Calculated properties

According to r²SCAN, Ca₂Ru₂Ga₃ [C2/m] has an elastic constant (C11) of 95.6 GPa, an elastic constant (C12) of 40.3 GPa, an elastic constant (C13) of 43.0 GPa, an elastic constant (C22) of 132 GPa, an elastic constant (C23) of 104 GPa and an elastic constant (C33) of 141 GPa.

According to r2SCAN with HSE06 band edges, Nᵢ in c-BN has an emission width at 300 K (electron capture at charge 0) of 0.74 eV.